When antisite tin on the magnesium sublattice in Mg6SnO8 [Fm-3m] is calculated with r²SCAN with HSE06 band edges (remark: further charges may be stable; The perfect crystal gains by a distortion that a defect or a carrier set off in another calculation, so it is probably unstable at 0 K, and these numbers are for the undistorted form), the zero phonon line (hole capture at charge 0) is 3.84 eV, the relaxation energy (hole capture at charge 0) is 1.37 eV, the mean phonon energy (hole capture at charge 0) is 69 meV, the lower bound on the Huang Rhys factor (hole capture at charge 0) is 20.0 and the emission peak if radiative (hole capture at charge 0) is 2.47 eV.
We ran DD-RSH-CAM on O on P's site in zinc-blende GaP [F-43m] and found that its zero phonon line (hole capture at charge 0) is 1.33 eV.
We ran r²SCAN with HSE06 band edges on interstitial O in InNbO4 [P2/c] (remark: further charges may be stable) and found that its zero phonon line (electron capture at charge -1) is 2.41 eV, its relaxation energy (electron capture at charge -1) is 1.52 eV, its mean phonon energy (electron capture at charge -1) is 67 meV, its lower bound on the Huang Rhys factor (electron capture at charge -1) is 22.7, its classical barrier to nonradiative capture (electron capture at charge -1) is 0.13 eV and its emission peak if radiative (electron capture at charge -1) is 0.88 eV.
When Al on Dy's site in Dy2O3 [Ia-3] (site 8a at 0 0 0) is calculated with r²SCAN with HSE06 band edges (remark: further charges may be stable), the zero phonon line (electron capture at charge +1) is 4.43 eV, the relaxation energy (electron capture at charge +1) is 1.32 eV, the mean phonon energy (electron capture at charge +1) is 56 meV, the lower bound on the Huang Rhys factor (electron capture at charge +1) is 23.7, the classical barrier to nonradiative capture (electron capture at charge +1) is 1.82 eV and the emission peak if radiative (electron capture at charge +1) is 3.10 eV.
When fluorine on the oxygen site in hafnium zirconate [P2_1] (position 2a, x/a = 0.43, y/b = 0.14, z/c = 0.37) is calculated with HSE, the zero phonon line (hole capture at charge 0) is 5.23 eV, the relaxation energy (hole capture at charge 0) is 0.88 eV, the mean phonon energy (hole capture at charge 0) is 69 meV, the lower bound on the Huang Rhys factor (hole capture at charge 0) is 12.8, the classical barrier to nonradiative capture (hole capture at charge 0) is 5.34 eV and the emission peak if radiative (hole capture at charge 0) is 4.35 eV.
We ran r²SCAN with HSE06 band edges on iron on the tin site in MgSn2O5 [Cmcm] (remark: further charges may be stable) and found that its zero phonon line (hole capture at charge -1) is 2.13 eV, its relaxation energy (hole capture at charge -1) is 0.84 eV, its mean phonon energy (hole capture at charge -1) is 60 meV, its lower bound on the Huang Rhys factor (hole capture at charge -1) is 13.9, its classical barrier to nonradiative capture (hole capture at charge -1) is 0.50 eV and its emission peak if radiative (hole capture at charge -1) is 1.29 eV.
We ran r²SCAN+rVV10 with HSE06 band edges on Cl on O's site in C18H32CdN6O8 [C2] (site 4c at 0.07 0.29 0.31) and found that its zero phonon line (electron capture at charge +1) is 3.22 eV, its relaxation energy (electron capture at charge +1) is 1.25 eV, its mean phonon energy (electron capture at charge +1) is 111 meV, its classical barrier to nonradiative capture (electron capture at charge +1) is 0.78 eV, its emission peak if radiative (electron capture at charge +1) is 1.97 eV and its emission width at 300 K (electron capture at charge +1) is 0.89 eV.
When antisite selenium on the zinc sublattice in Zn4Se3S [R3m] (position 3a, x/a = 0, y/b = 0, z/c = 0) is calculated with r²SCAN with HSE06 band edges (remark: further charges may be stable), the zero phonon line (hole capture at charge -2) is 1.64 eV, the relaxation energy (hole capture at charge -2) is 0.69 eV, the mean phonon energy (hole capture at charge -2) is 14 meV, the lower bound on the Huang Rhys factor (hole capture at charge -2) is 49.5, the classical barrier to nonradiative capture (hole capture at charge -2) is 0.33 eV and the emission peak if radiative (hole capture at charge -2) is 0.95 eV.